Simulation summary

Formula; Symmetry; Theory; Result
Pd2AgAuZn; Cmcm, No. 63; HSEsol; "volume of the conventional unit cell 301.8 Å³; number of formula units Z 4"
CsClF2; Pnnm, No. 58; LDA; unit cell volume (Z = 2) 182.7 Å³